Simulation summary

Q: What does PBEsol give for rock-salt CdTe?
A: The unit cell volume (8 atoms) is 216.5 Å³.

Q: What does r2SCAN+rVV10 give for triclinic Na$_{6}$ZnZr$_{3}$Si$_{2}$O$_{8}$(PO$_{4}$)$_{4}$ (P1, #1)?
A: The conventional cell volume is 514.8 Å³ and the number of formula units Z is 1.

Task: estimate the r2SCAN result for cubic Y$_{3}$In$_{5}$O$_{12}$ (Ia$\bar{3}$d, #230).
Answer: unit cell volume (Z = 8) 2198 Å³

Task: estimate the PET-OMAD-S+D3(BJ) (machine-learned potential) result for trigonal TiO$_{2}$ (P3$_{2}$21, #154).
Answer: unit cell volume 174.0 Å³ and number of formula units Z 3

Q: What does r2SCAN+U give for MoFeY2O6 (P2_1/c, no. 14)?
A: The conventional cell volume (20 atoms) is 238.4 Å³.

Task: estimate the r2SCAN result for trigonal PdPtSb$_{2}$ (P$\bar{3}$m1, #164).
Answer: unit cell volume 83.16 Å³, number of formula units Z 1 and volume per atom 20.79 Å³

Q: What does PET-OMAD-S (machine-learned potential) give for orthorhombic BeCd$_{2}$Te$_{3}$ (Imm2, #44)?
A: The unit-cell volume (12 atoms) is 355.6 Å³.

Q: What does r2SCAN+SOC give for Ti2Ge (I4/mmm)?
A: The unit cell volume (12 atoms) is 193.9 Å³.

Task: estimate the LDA result for rhombohedral FeIr$_{4}$ (R$\bar{3}$m, #166).
Answer: unit-cell volume (hexagonal axes, Z = 3) 200.5 Å³ and volume per atom 13.37 Å³

Task: estimate the r2SCAN result for tetragonal ThBeB$_{5}$ (P4mm, #99).
Answer: unit-cell volume (Z = 1) 73.64 Å³ and volume per atom 10.52 Å³

Task: estimate the PBEsol result for tetragonal CoNiAg (I4mm, #107).
Answer: unit-cell volume (Z = 2) 75.40 Å³

Q: What does PBE give for Ti2CN (R-3m)?
A: The cell volume V (hexagonal axes) is 118.5 Å³ and the number of formula units Z is 3.

Q: What does MACE-MPA-0+D3(BJ) (machine-learned potential) give for orthorhombic Cs$_{3}$AsO$_{4}$ (Imm2, #44)?
A: The cell volume (16 atoms) is 386.0 Å³.

Q: What does r2SCAN give for La2CuAl (Pmm2)?
A: The unit cell volume is 100.0 Å³ and the number of formula units Z is 1.

Q: What does PET-OMAD-S (machine-learned potential) give for TiCuPt (P63/mmc)?
A: The unit cell volume (Z = 2) is 86.37 Å³.

Q: What does PBE give for rhombohedral B$_{2}$AsSb (R3m, #160)?
A: The volume of the unit cell (hexagonal axes) is 198.0 Å³ and the number of atoms in the cell is 12.

Task: estimate the r2SCAN result for trigonal SrRhRuO$_{6}$ (P312, #149).
Answer: volume of the conventional unit cell (9 atoms) 123.2 Å³ and volume per atom 13.69 Å³

Q: What does HSE06 give for Rb4TeSSe4 (Cm, no. 8)?
A: The cell volume V is 718.1 Å³ and the number of formula units Z is 2.

Q: What does r2SCAN give for tetragonal CeThO$_{4}$ (P4/mmm, #123)?
A: The unit cell volume (Z = 1) is 84.24 Å³ and the volume per atom is 14.04 Å³.

Q: What does PBEsol give for CuGaSeS (Cc)?
A: The cell volume is 317.3 Å³ and the number of formula units Z is 4.

Q: What does MACE-MPA-0 (machine-learned potential) give for orthorhombic VNb (Imma, #74) (remark: doubtful: it relaxed to a cell whose proportions differ from the given one's by over 8%)?
A: The unit-cell volume is 128.4 Å³ and the number of atoms in the cell is 8.

Q: What does rigid-ion Morse (force field) give for cubic Ba$_{2}$TiSnO$_{6}$ (Fm$\bar{3}$m, #225)?
A: The volume of the conventional unit cell is 536.0 Å³ and the number of atoms in the cell is 40.

Q: What does r2SCAN give for elpasolite Rb$_{2}$NaLuF$_{6}$?
A: The volume of the conventional unit cell is 671.6 Å³ and the number of atoms in the cell is 40.

Task: estimate the r2SCAN result for Yb2MgF6 (P21/c).
Answer: volume of the unit cell 229.7 Å³ and number of formula units Z 2